Crystal; Space group; Case; Functional; Result
rhombohedral GaRuSr2; R3m; +1.5% isotropic strain within the (0001) plane; r2SCAN meta-GGA; volume 33.7 Å³/atom
orthorhombic OsFr2BrClF4; Fmm2; -; r2SCAN meta-GGA; "electron mass (along c) 12 m_e; electron mass (along a) 48 m_e"
monoclinic OsK2Rb2O4; C2/m; -; HSE06 hybrid DFT; "sizes of the largest moments within atomic spheres (Os) 0.85 μB; sizes of the largest moments within atomic spheres (O) 0.14 μB"
Sc4C7; P21/c; -; r2SCAN meta-GGA; "permittivity at 633 nm (ε1) 12; permittivity at 633 nm (ε2) 15"
rhombohedral Ga4RhNi2La; R-3m; -; r2SCAN meta-GGA; "mean Bader charge (La) 1.44 e; mean Bader charge (Ni) -0.43 e; mean Bader charge (Rh) -0.78 e; mean Bader charge (Ga) 0.05 e"
Cs2HgGeCl6; Fm-3m; -; HSE06 hybrid DFT; calculated smallest direct gap 2.362 eV
orthorhombic Zn3PdCa; Cmcm; -; r2SCAN meta-GGA; "mean Bader basin volume (Ca) 14.4 Å³; mean Bader basin volume (Pd) 20.8 Å³; mean Bader basin volume (Zn) 18.8 Å³"
monoclinic FeAsO2Cl; P21/m; -; r2SCAN+U; "energy above hull 77 meV/atom; density 4.34 g/cm³"
orthorhombic ZnSiO3; Cmcm; -; rigid-ion Morse (force field); lowest optical phonon at the zone centre (negative if imaginary) -84.26 cm⁻¹
tetradymite-type Bi2Te2Se; -; temperature: 300, bands: hse06, carriers: holes, doping: 19; perturbation theory (r2SCAN); electronic permittivity, as AMSET was given it 19.0
tetragonal CuCdAu2Sc2; I4/mmm; -; HSE06 hybrid DFT; lowest optical phonon at the zone centre (negative if imaginary) 36.84 cm⁻¹
monoclinic NbLa2LiO6; P21/c; negative charge carriers (e⁻); HSE06 + SOC; "highest power factor over relaxation time (300 K) 10 ×10¹⁰ W/(m K² s); highest power factor over relaxation time (600 K) 18 ×10¹⁰ W/(m K² s); highest power factor over relaxation time (900 K) 20 ×10¹⁰ W/(m K² s)"